Simulation summary

* TaNbPt4Al10 (space group Cmmm): MS0 volume of the conventional unit cell 483.3 Å³, number of formula units Z 2